Calculations on orthorhombic Ba₂GeS₄ (space group Pnma) with r²SCANh yield a computed band gap of 3.4 eV.
With WC, we obtain for cubic Cs₄ClF₃ (space group Pm3̄m) a computed band gap of 5.1 eV.
With r2SCAN meta-GGA, we obtain for tetragonal HoIrPtSi₂ (space group P4/nmm) (remark: 4f levels left out) a computed band gap of 0.0 eV.
Calculations on LuInN2 (space group Pmc21) with HSEsol yield a computed band gap of 2.2 eV.
Calculations on D022 NbPd₃ (space group I4/mmm) with BLYP yield a computed band gap of 0.0 eV.
Calculations on rhombohedral B₆P (space group R3̄m) with r²SCAN+rVV10 yield a computed band gap of 2.6 eV. Experiment gives B6P (R-3m) a band gap of 3.3 eV (boron carbide type, 300 K, indirect, E perpendicular to c, optical absorption).
With HSE06 hybrid DFT, we obtain for LaB3O6 (space group Pca21) a computed band gap of 7.4 eV.
Calculations on monoclinic NaAgBi₂S₄ (space group P2/m) with HSE06 hybrid DFT yield a computed band gap of 1.3 eV.
Calculations on ilmenite-type CaPbO₃ with r²SCANh yield a computed band gap of 2.8 eV.
With evGW0, we obtain for orthorhombic CaNH (space group Pnma) a computed band gap of 4.2 eV.
Calculations on ScAlNAs (space group P3m1) (on the lattice of GaAlNAs) with HSE06 hybrid DFT yield a computed band gap of 0.7 eV.
Calculations on tetragonal CdGaAlTe₄ (space group I4̄) with r²SCAN+rVV10 yield a computed band gap of 1.6 eV.
With r²SCAN+rVV10, we obtain for cubic Tl₃SbS₄ (space group I4̄3m) a computed band gap of 1.4 eV.
Calculations on cubic ordered AlAs₀.₂₅P₀.₇₅ (space group P4̄3m) (+1.5% biaxial (111) strain at constant perpendicular cell length) with PBE0 yield a computed band gap of 2.7 eV.
With r2SCAN meta-GGA, we obtain for trigonal NaCo₃S₄ (space group P3̄m1) a computed band gap of 0.7 eV.
Calculations on monoclinic ordered Sn₀.₃₇₅Si₀.₆₂₅ (space group Pm) with HSE06 hybrid DFT yield a computed band gap of 0.6 eV.
Calculations on tetragonal KHF₂ (space group I4/mcm) with r2SCAN meta-GGA yield a computed band gap of 8.4 eV.
Calculations on monoclinic Ni₃PdGe₄ (space group Pm) (sheared by +4.5% between the [001] and [010] axes) with LAK yield a computed band gap of 0.0 eV.
With SCAN, we obtain for tetragonal WSiC₂ (space group P4̄m2) a computed band gap of 0.0 eV.
With HSE06@PBE, we obtain for lithium niobite (LiNbO₂) (ε_biax = -0.75% in the (0001) plane) a computed band gap of 2.5 eV.
Calculations on LiNbO3-type LiTaO₃ with HSE06 hybrid DFT yield a computed band gap of 5.4 eV. Experimentally, it has a band gap of 4.7 eV.
With GW (G₀W₀@PBE), we obtain for zinc-blende ZnS (space group F-43m) a computed band gap of 3.4 eV. In experiments on it, the band gap is 3.7 eV (zinc blende).
Calculations on trigonal Ga₂HfSe₄ (space group P3m1) with HSE06 hybrid DFT yield a computed band gap of 1.2 eV.
Calculations on YHSe (space group P-6m2) with HSE06 hybrid DFT yield a computed band gap of 2.3 eV.